Computed values

[HSE06] AsHf2LiS3 [#2]: calculated E_g^dir = 1.19 eV
[HSE06] potassium indium aluminum fluoride K2In2Al3F13 [#2]: calculated E_g^dir = 3.23 eV
[r2SCAN+U] rubidium lithium oxide RbLiO [#64]: calculated E_g^dir = 3.07 eV
[HSE06] O7STi2 [#22]: calculated E_g^dir = 4.46 eV
[HSE06] Cs2RbAu3 intermetallic [#71]: calculated E_g^dir = 1.46 eV
[HSE06] RbSm2CuS4 [Cmcm] (remark: 4f levels left out): calculated E_g^dir = 1.94 eV
[HSE06] GeO3Rb2Sn [#160]: calculated E_g^dir = 1.91 eV, volumetric mass density = 4.37 g/cm³, signed distance to the hull of all other phases (positive above) = 87 meV/atom
[HSE06] sodium thallium gallium selenide NaTlGa2Se4 [#97]: calculated E_g^dir = 2.85 eV
[r2SCAN+U] barium iron fluoride BaFeF4 [#36]: calculated E_g^dir = 3.35 eV
[HSE06] scheelite-type MoO4Sr [#88]: calculated E_g^dir = 5.25 eV
[HSEsol] Ba3Ge7S17 [P1]: calculated E_g^dir = 2.77 eV, volumetric mass density = 3.78 g/cm³, signed distance to the hull of all other phases (positive above) = 49 meV/atom
[HSE06] cesium potassium sulfide CsKS3 [#62]: calculated E_g^dir = 2.35 eV
[HSE06] B2HfO6Sr [#148]: calculated E_g^dir = 7.17 eV
[HSE06] 2H-WSe2 [P63/mmc]: calculated E_g^dir = 1.94 eV [experimental value: smallest direct gap = 1.71 eV (2H, 77 K, A exciton transition energy, exciton binding not added)]
[HSE06] KNaSiF6 [P4/nmm]: calculated E_g^dir = 9.47 eV
[HSE06] Cs4Cu2PdS6 [C2/m]: calculated E_g^dir = 1.67 eV